According to DFT-r2SCAN, monoclinic Au3O2(CO3)2 [P2_1/c] has an electron effective mass of 3.20 m_e. At the HSE06 with spin–orbit coupling level, chalcopyrite CdSiSb2 shows a undoped Seebeck coefficient with scattering by density of states (600 K) of -654 μV/K and a undoped Seebeck coefficient with scattering by density of states (900 K) of -399 μV/K.